Simulation summary

## BaEuN2 (space group C2/m)
r2SCAN+rVV10 results
magnetic moment: 1.57 Bohr magnetons per atom

## Al3 Ga1 N3 P1 (space group Amm2, No. 38)
HSE12s results
calculated energy gap: 0.34 eV

## Co5 Pd1 Pt2 (space group I4/mmm, No. 139)
DFT (r2SCAN) results
mass density: 12.9 g/cm³

## orthorhombic Ru2Si3, conduction electrons
r2SCAN + SOC results
remark: The undoped crystal's own electrons and holes change the coefficient by 10 μV/K or more up to 10¹⁸ per cm³ at 600 K and up to 10¹⁹ at 900 K, and the second set's often at heavier doping and lower temperature too. Those values, of which some even have their sign reversed, hang on the gap, and on giving electrons and holes the same relaxation time. HSE06 gives these bands a gap of 1.08 eV
Seebeck coefficient α for a doping density of 1e+18/cm³ at 600 K: -610 μV/K
Seebeck coefficient α for a doping density of 1e+19/cm³ at 600 K: -452 μV/K
Seebeck coefficient α for a doping density of 1e+20/cm³ at 600 K: -257 μV/K
Seebeck coefficient α for a doping density of 1e+21/cm³ at 600 K: -82 μV/K

## Eu(CH3ON)2(HCO2)3 (space group C2, No. 5)
DFT (r2SCAN) results
magnetic moment at the Eu site: 5.99 Bohr magnetons

## Pd8Ga2Ge (space group Immm)
DFT (r2SCAN) results
average Bader volume per Pd atom: 16.2 Å3
average Bader volume per Ga atom: 11.4 Å3
average Bader volume per Ge atom: 13.1 Å3

## 6H-SrIrO3 (space group C2/c)
DFT (r2SCAN) results
electronic density of states at the Fermi level N(E_F): 0.40 per eV per atom

## Ca2ScIrO6 (space group C2/m)
hybrid DFT (HSE06) results
calculated lowest direct bandgap: 0.92 eV

## Ca1 Cr2 H1 K3 O8 (space group C2/m, No. 12)
r2SCAN+U results
magnetic moment: 0.00 Bohr magnetons per atom

## Ag2 Fr2 Hf1 Se4 (space group C222, No. 21)
r2SCAN+rVV10 results
minimum hafnium–selenium bond distance d_min: 2.53 Å
minimum silver–selenium bond distance d_min: 2.68 Å
minimum francium–selenium bond distance d_min: 3.72 Å

## ordered AgHg0.5Cd0.5F4 (space group F222, No. 22)
DFT (r2SCAN) results
average Bader volume per Ag atom: 15.0 Å3
average Bader volume per Hg atom: 17.1 Å3
average Bader volume per Cd atom: 13.8 Å3
average Bader volume per F atom: 12.9 Å3

## Al3 C4 Sc5 (space group P4/mbm, No. 127)
DFT (r2SCAN) results
ρλ figure of merit along the worst transport axis: 41.5 ×10⁻¹⁶ Ω m²

## Be1 P2 Si1 (space group I-42d, No. 122), Be_{Si} defect
r2SCAN with HSE06 band edges results
remark: further charges may be stable
unpaired-spin count for q = 0: 0.00
unpaired-spin count for q = -1: 1
unpaired-spin count for q = -2: 0.00

## AlB2-type YbB2, O_{B} defect, site fraction 1/36
hybrid DFT (HSE06) results
remark: doubtful: it includes the strain energy of another functional's geometry
substitution energy: -3.31 eV

## Al1 Ca2 Zn6 (space group P-3m1, No. 164)
DFT (r2SCAN) results
ρλ figure of merit along the worst transport axis: 15.1 ×10⁻¹⁶ Ω m²

## ordered W0.625Mo0.375 (space group Pm, No. 6)
MACE-MPA-0 (machine-learned potential) results
incompressibility: 268 GPa